Computed values

| crystal | symmetry | case | method | remark | result |
|---|---|---|---|---|---|
| ZnO | P63mc | Pm on Zn's site, site 2b at 1/3 2/3 0.17, in the growth that favours it most | r²SCAN with HSE06 band edges | - | formation energy at the VBM for charge state +1 -1.24 eV; formation energy at the VBM for charge state 0 1.16 eV |
| MgBa2C6O6N6 | R-3 | F incorporated on the O sublattice (F_{O}), in equilibrium with the host's decomposition products | r²SCAN with HSE06 band edges | further charges may be stable | formation energy at the VBM for charge state +1 -0.51 eV; formation energy at the VBM for charge state 0 3.38 eV; formation energy at the VBM for charge state -1 7.23 eV |
| alpha-Ti4Bi2O11 | - | Bi-on-Ti antisite (Bi_{Ti}), at (0.15, 0.26, 0.02), Wyckoff 8f, defect E_form minimized over allowed chemical potentials | r²SCAN with HSE06 band edges | - | formation energy at the VBM for charge state +1 0.09 eV; formation energy at the VBM for charge state 0 2.27 eV; formation energy at the VBM for charge state -1 3.67 eV |
| SnZnCu2Se3S | P1 | missing Zn atom (V_{Zn}), in the growth environment that most promotes this defect | r²SCAN with HSE06 band edges | - | formation energy at the VBM for charge state 0 1.80 eV; formation energy at the VBM for charge state -1 1.83 eV; formation energy at the VBM for charge state -2 1.96 eV |
| TiZrPb2O6 | R3m | As incorporated on the Ti sublattice (As_{Ti}), in the growth environment that most promotes this defect | r²SCAN with HSE06 band edges | - | formation energy at the VBM for charge state -1 4.19 eV |
| ScBi3O6 | R-3 | H in an interstitial position (H_{i}), in the growth environment that most promotes this defect | r²SCAN with HSE06 band edges | - | formation energy at the VBM for charge state +1 -1.16 eV; formation energy at the VBM for charge state -1 3.84 eV |
| GaZn2O2N | Cmc2_1 | missing Zn atom (V_{Zn}), in equilibrium with the host's decomposition products | r²SCAN with HSE06 band edges | - | formation energy at the VBM for charge state +1 4.96 eV; formation energy at the VBM for charge state -1 5.94 eV; formation energy at the VBM for charge state -2 8.31 eV |
| triclinic WO3 | P-1 | S incorporated on the O sublattice (S_{O}), 2i site, fractional coordinates 0.22, 0.03, 1.01, growth regime where this defect forms most readily | r²SCAN with HSE06 band edges | further charges may be stable | formation energy at the VBM for charge state +4 -7.38 eV; formation energy at the VBM for charge state +3 -4.98 eV; formation energy at the VBM for charge state +2 -2.99 eV; formation energy at the VBM for charge state 0 1.67 eV |
| LiNbO3-type SnZnO3 | R3c | Cl incorporated on the O sublattice (Cl_{O}), in the growth environment that most promotes this defect | r²SCAN with HSE06 band edges | further charges may be stable | formation energy at the VBM for charge state 0 2.51 eV |
| SrGaTaO5 | C2/c | Ga vacancy, in the growth that favours it most | r²SCAN with HSE06 band edges | further charges may be stable | formation energy at the VBM for charge state +3 0.07 eV; formation energy at the VBM for charge state +2 1.39 eV; formation energy at the VBM for charge state +1 3.17 eV; formation energy at the VBM for charge state 0 4.99 eV; formation energy at the VBM for charge state -1 6.85 eV; formation energy at the VBM for charge state -2 8.52 eV |
| TaLuO4 | I4_1/a | Zr incorporated on the Lu sublattice (Zr_{Lu}), in the growth environment that most promotes this defect | r²SCAN with HSE06 band edges | - | formation energy at the VBM for charge state +1 -4.12 eV; formation energy at the VBM for charge state 0 0.82 eV; formation energy at the VBM for charge state -1 6.74 eV |
| Pt3Ca2O8 | R-3m | La incorporated on the Ca sublattice (La_{Ca}), in equilibrium with the host's decomposition products | r²SCAN with HSE06 band edges | further charges may be stable | formation energy at the VBM for charge state +1 -0.66 eV; formation energy at the VBM for charge state 0 1.29 eV |